Crystal, Symmetry, Case, Method, Remark, Result
ZrVP, Pnma, -, r²SCAN, -, colour CIELAB (L*) 77; colour CIELAB (a*) 2; colour CIELAB (b*) 2; colour CIELAB (C*) 3
Zr3MoSi2, Pmc21, -, GGA-PBEsol, -, density of states within about 0.4 eV of the Fermi level 0.702 states/eV per atom
GaZr3N2, P63/mmc, -, r²SCAN, -, mean Bader basin volume (Ga) 23.2 Å³; mean Bader basin volume (Zr) 13.4 Å³; mean Bader basin volume (N) 12.5 Å³
Cu2ZnSiSe3S, Cm, -, r²SCAN, -, nearest neighbours (Si–S) 2.17 Å; nearest neighbours (Cu–S) 2.26 Å; nearest neighbours (Si–Se) 2.30 Å; nearest neighbours (Zn–S) 2.38 Å
EuBiSb, Cmcm, -, r²SCAN+rVV10, -, "electrons per atom (filled shells, Eu 5d) 1.8; electrons per atom (filled shells, Eu 4f) 6.8; band centre from the Fermi level (filled shells, Eu 4f) -0.44 eV; electrons per atom (filled shells, Bi 6s) 1.7; band centre from the Fermi level (filled shells, Bi 6s) -10.79 eV; electrons per atom (filled shells, Bi 6p) 3.2"
filled skutterudite LaOs4As12, -, -1.6% uniaxial strain along [111], PET-OMat-S (machine-learned potential), -, "energy relative to the unstrained cell 2.931 meV/atom; uniaxial stress, positive in tension -3.176 GPa"
TaWMo3, I4mm, -, SevenNet-0 (machine-learned potential), -, bulk modulus 236 GPa
NaCu3Te2, R-3m, positive charge carriers (holes), HSE06 + spin-orbit coupling, -, Seebeck coefficient at 900 K (doping 1e+18 per cm³) 468 μV/K; Seebeck coefficient at 900 K (doping 1e+19 per cm³) 383 μV/K; Seebeck coefficient at 900 K (doping 1e+20 per cm³) 206 μV/K; Seebeck coefficient at 900 K (doping 1e+21 per cm³) 122 μV/K
a-La0.47Hf0.3Al0.23O1.65, -, -, r²SCAN+rVV10, a learned potential made the glass; this method failed its lab check; its conductivities tend to be low, Allen-Feldman thermal conductivity (100 K) 0.386 W/(m K); Allen-Feldman thermal conductivity (150 K) 0.523 W/(m K); Allen-Feldman thermal conductivity (200 K) 0.622 W/(m K); Allen-Feldman thermal conductivity (250 K) 0.692 W/(m K); Allen-Feldman thermal conductivity (400 K) 0.800 W/(m K); Allen-Feldman thermal conductivity (500 K) 0.833 W/(m K)
(100)-oriented Sr2Zn3As2O2 surface, I4/mmm, 8.1 Å film, HSE, -, surface electron affinity 2.95 eV
GaTaO4, Cmmm, at 300 K, r²SCAN, -, lattice thermal conductivity 15 W/(m K); isotopically pure lattice thermal conductivity 15 W/(m K); lattice thermal conductivity in 100 nm grains 9.8 W/(m K); lattice thermal diffusivity 5.2 mm²/s; isochoric heat capacity 2.84 MJ/(m³ K); heat capacity weighted anharmonic linewidth percent of frequency 2.5
C12H9FOS2, P21, -, r²SCAN+rVV10, -, "electrons per atom (filled shells, C 2p) 2.8; band centre from the valence band top (filled shells, C 2p) -5.18 eV; electrons per atom (filled shells, H 1s) 0.7; band centre from the valence band top (filled shells, H 1s) -6.11 eV; electrons per atom (filled shells, O 2p) 4.6; band centre from the valence band top (filled shells, O 2p) -3.50 eV"